Calculated properties

| crystal | symmetry | functional | result |
|---|---|---|---|
| hexagonal Mo2Co3Al | P63/mmc | EAM (force field) | unit cell volume (Z = 2) 166.4 Å³ |
| TlTaCl6 | C2/c | r2SCAN+rVV10 | unit cell volume 826.2 Å³; number of formula units Z 4 |
| orthorhombic AuGaTiS4 | Imma | r2SCAN+rVV10 | cell volume 552.7 Å³; number of formula units Z 4; volume per atom 19.74 Å³ |
| orthorhombic PtPdNiAl | Pmmm | HISS | volume of the conventional unit cell (Z = 1) 54.82 Å³ |
| monoclinic Cu2SiSe3 | Cc | PET-OMat-S (machine-learned potential) | cell volume 510.8 Å³; number of atoms in the cell 24; volume per atom 21.28 Å³ |
| monoclinic Na2H3CO4F | P21/m | r2SCAN | volume of the unit cell 211.3 Å³; number of atoms in the cell 22 |
| Cs2TiClBr5 | I4mm | PBEsol | unit cell volume (Z = 2) 589.6 Å³ |
| Al2Cr2C3 | C2/m | OFR2 | cell volume V (Z = 2) 145.5 Å³ |
| L21 NbRu2Al | - | optB86b-vdW | volume of the unit cell (16 atoms) 233.2 Å³ |
| tetragonal Zr2TaIr | P42/mmc | HSEsol | unit cell volume 145.1 Å³; number of formula units Z 2; volume per atom 18.14 Å³ |
| rhombohedral Zr2Cu3Ga | R-3m | PET-OMat-S (machine-learned potential) | cell volume (hexagonal axes) 281.8 Å³; number of formula units Z 3 |
| trigonal NbWS2Se2 | P3m1 | GFN1-xTB (tight binding) | cell volume 103.9 Å³; number of atoms in the cell 6 |